Calculated properties

evGW0 from r2SCAN run on MgInAlS4 [I-4] finished: minimum direct band gap (evGW0) = 4.69 eV